DFT results

Calculations on Ta4C3N (space group No. 221) with r2SCAN yield an absorption of a small sphere in water (400 to 700 nm) of 33 μm²/μm³ and an absorption of a small sphere in water (700 to 1350 nm) of 2.1 μm²/μm³.